Computed values

At the r2SCAN level, Zn2HgSe3 (space group P1) (on the lattice of Zn2HgS3) shows a calculated min. direct gap of 1.141 eV.
According to HSEsol, HfO4Zr (space group Pm) has a calculated min. direct gap of 5.535 eV, an isotropic shear modulus μ (Hill approximation) of 99.15 GPa, a Hill-averaged Young's modulus of 263.7 GPa, a Voigt-Reuss-Hill Poisson ratio ν_VRH of 0.330, a polycrystalline P-wave velocity of 6.816 km/s and a polycrystalline transverse sound velocity of 3.434 km/s.